rVV10 predicts that hexagonal InAl3Se4 in #186 (at 3 GPa) has a lowest optical phonon frequency at Γ (imaginary shown as negative) of 17.81 cm^-1. SOGGA gives PbSnSSe in P2/m (+1.6% biaxial strain in the (010) plane) a lowest optical phonon frequency at Γ (imaginary shown as negative) of -65.81 cm^-1. DFT-r2SCAN gives orthorhombic Lu3ScSe3O4 in #38 a lowest optical phonon frequency at Γ (imaginary shown as negative) of 44.14 cm^-1. DFT-PBEsol predicts that CsHTe3 in P21 has a lowest optical phonon frequency at Γ (imaginary shown as negative) of 20.51 cm^-1. DFT-PBEsol predicts that rhombohedral Nb2Ni3Co in #166 (at 2.5 GPa) has a lowest optical phonon frequency at Γ (imaginary shown as negative) of -33.01 cm^-1. DFT-PBEsol gives tetragonal zirconium orthogermanate in #141 (+0.5% biaxial strain in the (001) plane) a lowest optical phonon frequency at Γ (imaginary shown as negative) of 106.4 cm^-1, an average lattice thermal conductivity at 300 K of 13.46 W/m-K, a κ_lat ⊥ c at 300 K of 12.38 W/m-K, a c-axis lattice thermal conductivity at 300 K of 15.62 W/m-K and a directionally averaged lattice thermal conductivity at 300 K without isotope scattering of 13.67 W/m-K. rev-vdW-DF2 predicts that trigonal HfZrSe3Te in #156 has a lowest optical phonon frequency at Γ (imaginary shown as negative) of 21.34 cm^-1. MACE-MPA-0 (machine-learned potential) gives orthorhombic Nb5Fe in #65 (on the lattice of V5Fe) a lowest optical phonon frequency at Γ (imaginary shown as negative) of 112.0 cm^-1. DFT-PBEsol predicts that rhombohedral Sr2AuAs in #166 has a lowest optical phonon frequency at Γ (imaginary shown as negative) of 62.56 cm^-1. PET-OMAD-S (machine-learned potential) gives β1-Cu3Al in Fm-3m (+1% uniaxial strain along [001]) a lowest optical phonon frequency at Γ (imaginary shown as negative) of 151.8 cm^-1. PET-OMat-S+D3(BJ) (machine-learned potential) gives CsAgHgSe2 in I-4m2 a lowest optical phonon frequency at Γ (imaginary shown as negative) of 30.86 cm^-1. GFN1-xTB (tight binding) predicts that wurtzite BP in P63mc (+1.5% biaxial strain in the (11-20) plane) has a lowest optical phonon frequency at Γ (imaginary shown as negative) of 194.8 cm^-1. DFT-r2SCAN predicts that tetragonal Na2MoOF5 in #107 has a lowest optical phonon frequency at Γ (imaginary shown as negative) of -106.2 cm^-1. DFT-r2SCAN gives rhombohedral KMg2Cd2Bi3 in #166 a lowest optical phonon frequency at Γ (imaginary shown as negative) of 28.20 cm^-1. SevenNet-l3i5 (machine-learned potential) predicts that orthorhombic La2PtNiZn4 in #38 has a lowest optical phonon frequency at Γ (imaginary shown as negative) of 52.10 cm^-1. DFT-PBEsol gives rhombohedral Ga5P4Sb in #160 a lowest optical phonon frequency at Γ (imaginary shown as negative) of 39.66 cm^-1. DFT-PBEsol gives NbRu4Al3 in P4/mmm a lowest optical phonon frequency at Γ (imaginary shown as negative) of 147.3 cm^-1. DFT-PBEsol gives Sc4As3S in Cmmm a lowest optical phonon frequency at Γ (imaginary shown as negative) of 112.9 cm^-1, a λep of 0.196 and a 300 K electron mean free path of 13.48 nm. BEEF-vdW predicts that orthorhombic germanium(II) selenide (-1.5% biaxial strain in the (001) plane) has a lowest optical phonon frequency at Γ (imaginary shown as negative) of 38.15 cm^-1. rev-vdW-DF2 predicts that trigonal HgGaCl in #156 has a lowest optical phonon frequency at Γ (imaginary shown as negative) of 65.44 cm^-1. PET-OMAD-S+D3(BJ) (machine-learned potential) gives orthorhombic BaCaZnBi2 in #36 (+1.5% biaxial strain in the (001) plane, other dimensions held) a lowest optical phonon frequency at Γ (imaginary shown as negative) of 39.55 cm^-1. WC predicts that tetragonal distrontium silicate in #139 has a lowest optical phonon frequency at Γ (imaginary shown as negative) of 145.4 cm^-1. PET-OMAD-S+D3(BJ) (machine-learned potential) gives fluorite-type SrCl2 in Fm-3m a lowest optical phonon frequency at Γ (imaginary shown as negative) of 153.0 cm^-1. DFT-PBEsol predicts that rock-salt BaO in Fm-3m (-0.5% biaxial strain in the (001) plane) (remark: doubtful: two programs disagree under PBEsol) has a lowest optical phonon frequency at Γ (imaginary shown as negative) of 77.29 cm^-1. DFT-PBEsol predicts that CaPdAg4 in F-43m (+1% biaxial strain in the (111) plane, other dimensions held) has a lowest optical phonon frequency at Γ (imaginary shown as negative) of 34.70 cm^-1. DFT-HSE06 gives tetragonal Ba4Ge3O10 in #139 a lowest optical phonon frequency at Γ (imaginary shown as negative) of 66.25 cm^-1. DFT-r2SCAN gives trigonal Cd5MgS5Se in #156 a lowest optical phonon frequency at Γ (imaginary shown as negative) of 26.04 cm^-1, an average lattice thermal conductivity at 300 K of 9.517 W/m-K, a κ_lat ⊥ c at 300 K of 10.73 W/m-K and a directionally averaged lattice thermal conductivity at 300 K without isotope scattering of 9.882 W/m-K. HISS predicts that Au2AgZn in P4/mmm (at 12 GPa) has a lowest optical phonon frequency at Γ (imaginary shown as negative) of 80.14 cm^-1. DFT-HSE06 predicts that InAl2As2Sb in Pm (on the lattice of GaAl2As2Sb) has a lowest optical phonon frequency at Γ (imaginary shown as negative) of 25.38 cm^-1. DFT-HSE06 gives AgZnInS3 in Cm a lowest optical phonon frequency at Γ (imaginary shown as negative) of 44.21 cm^-1. EAM (force field) predicts that tetragonal Ti2Ni in #139 has a lowest optical phonon frequency at Γ (imaginary shown as negative) of 211.9 cm^-1. DFT-HSE06 gives tetragonal cadmium monoxide in #87 (+1.2% uniaxial strain along [100]) a lowest optical phonon frequency at Γ (imaginary shown as negative) of 43.06 cm^-1.